First-principles data

P₃Se₄ [R3̄m, #166] by rVV10 → unit cell volume (hexagonal axes, Z = 3) 455.4 Å³, volume per atom 21.69 Å³
AsVO4 [I41/amd] by DFT-PBEsol → unit cell volume (Z = 4) 284.3 Å³, volume per atom 11.85 Å³
UCu₅ [F4̄3m, #216] by r2SCAN-L → unit cell volume 345.3 Å³, number of formula units Z 4
Sc₃Co₄Al [I4/mmm, #139] by DFT-r2SCAN → unit cell volume 230.4 Å³, number of atoms in the cell 16
MnFeCo₂Ni₄ [Pmm2, #25] by MACE-MPA-0 (machine-learned potential) → unit cell volume 91.04 Å³, number of formula units Z 1
RuCd₂Al [Pm, #6] by DFT-PBEsol → unit cell volume 148.5 Å³, number of atoms in the cell 8, volume per atom 18.56 Å³
Pr₃Ga₃Ge₂O₁₀S₃ [P6̄2c, #190] by MS2 → unit cell volume (Z = 2) 650.6 Å³, volume per atom 15.49 Å³
Fe₂Pd₂Pt [I4/mmm, #139] by DFT-r2SCAN → unit cell volume 140.4 Å³, number of atoms in the cell 10, volume per atom 14.04 Å³
YNiTiS₅ [Cm, #8] by r2SCAN+rVV10 → unit cell volume (80 atoms) 1550 Å³
Ba₂TiNbO₆ [P4/mmm, #123] by DFT-PBE → unit cell volume (10 atoms) 136.3 Å³
PdSi₄ [Ccce, #68] by MACE-MPA-0 (machine-learned potential) (remark: doubtful: it relaxed to a cell whose proportions differ from the given one's by over 8%) → unit cell volume 309.6 Å³, number of atoms in the cell 20, volume per atom 15.48 Å³
Ge(SeO3)2 [P21/c] by HSE06+D3 → unit cell volume 245.3 Å³, number of atoms in the cell 18, volume per atom 13.63 Å³
SnS [P6̄m2, #187] by vdW-DF-cx → unit cell volume 48.76 Å³, number of formula units Z 1
SnSi₅ [Imm2, #44] by DFT-PBEsol → unit cell volume (12 atoms) 264.7 Å³
Pt₃Ag₂Cu [P3̄m1, #164] by DFT-r2SCAN → unit cell volume (6 atoms) 91.35 Å³
Zr₂Cu₃Be [P6₃/mmc, #194] by DFT-r2SCAN → unit cell volume 173.3 Å³, number of formula units Z 2